First-principles data

* tetragonal Ag3Ga2InSe6 (I-4, No. 82): r2SCAN+rVV10 square root of the c-axis mean-square displacement (MSD) of Se at 298 K 0.151 angstrom, root-mean-square displacement of selenium perpendicular to the c axis at 298 K 0.130 angstrom
* orthorhombic As2InK2Na (Ibam, No. 72): r2SCAN+rVV10 root mean square displacement (RMSD) of In along the crystallographic a axis at 298 K 0.109 angstrom, √⟨u_b²⟩ of In at 298 K 0.118 angstrom, square root of the c-axis mean-square displacement (MSD) of In at 298 K 0.103 angstrom, root mean square displacement (RMSD) of As along the crystallographic a axis at 298 K 0.115 angstrom, √⟨u_b²⟩ of As at 298 K 0.121 angstrom, square root of the c-axis mean-square displacement (MSD) of As at 298 K 0.112 angstrom
* hexagonal AuGeLa3Se7 (P63, No. 173): r2SCAN+rVV10 square root of the c-axis mean-square displacement (MSD) of La at 298 K 0.092 angstrom, root-mean-square displacement of lanthanum perpendicular to the c axis at 298 K 0.091 angstrom, square root of the c-axis mean-square displacement (MSD) of Au at 298 K 0.113 angstrom, root-mean-square displacement of gold perpendicular to the c axis at 298 K 0.107 angstrom, square root of the c-axis mean-square displacement (MSD) of Ge at 298 K 0.081 angstrom, root-mean-square displacement of germanium perpendicular to the c axis at 298 K 0.095 angstrom
* monoclinic BeP2 (C2/c, No. 15): DFT (r2SCAN) root mean square displacement (RMSD) of Be along the crystallographic a axis at 298 K 0.081 angstrom, √⟨u_b²⟩ of Be at 298 K 0.082 angstrom, square root of the c-axis mean-square displacement (MSD) of Be at 298 K 0.081 angstrom, root mean square displacement (RMSD) of P along the crystallographic a axis at 298 K 0.070 angstrom, √⟨u_b²⟩ of P at 298 K 0.070 angstrom, square root of the c-axis mean-square displacement (MSD) of P at 298 K 0.070 angstrom